r²SCAN+U+rVV10 predicts that NaLi2MnBr6 (space group P1) has a Mn–Br nearest-neighbor distance of 2.50 Å, a Li–Br nearest-neighbor distance of 2.56 Å and a Na–Br nearest-neighbor distance of 2.78 Å.

r²SCAN+rVV10 gives Ba3Pd2As3 (space group Cmcm) a smallest arsenic–arsenic separation d$_{min}$ of 2.51 Å, a Pd–As nearest-neighbor distance of 2.59 Å, a Ba–Pd nearest-neighbor distance of 3.23 Å and a Ba–As nearest-neighbor distance of 3.28 Å.

r²SCAN predicts that Al$_5$Rh$_6$Fe (space group Cmmm) has a Rh–Al nearest-neighbor distance of 2.57 Å and a Fe–Rh nearest-neighbor distance of 2.58 Å.

r²SCAN predicts that HgPtLi$_4$Ge$_2$ (space group P$\bar{4}$m2) has a Li–Ge nearest-neighbor distance of 2.58 Å, a Pt–Ge nearest-neighbor distance of 2.58 Å, a smallest lithium–lithium separation d$_{min}$ of 2.63 Å and a Li–Hg nearest-neighbor distance of 2.75 Å.